Simulation summary

1. zirconium telluride Zr3Te2 (I4/mmm, #139): the bands' velocities (r2SCAN, with PBEsol's spin-orbit correction) ħω_p (r2SCAN, incl. any SOC correction) 2.91 eV
2. tantalum vanadium boride TaV3B6 (Amm2, #38), spin-orbit: if heavy: the bands' velocities (r2SCAN, with PBEsol's spin-orbit correction) ħω_p (r2SCAN, incl. any SOC correction) 4.40 eV